KAsP2O8 (P-3), temperature: 300 by Boltzmann equation in PET-MAD (on a structure that the potential relaxed and DFT didn't) -> phonon mean free path at 50% cumulative lattice thermal conductivity at 300 K (BTE, machine-learning potential) 11.3 nm
BeAuScS3 (P3m1), temperature: 300 by Boltzmann equation in PET-MAD (on a structure that the potential relaxed and DFT didn't) -> phonon mean free path at 50% cumulative lattice thermal conductivity at 300 K (BTE, machine-learning potential) 63.5 nm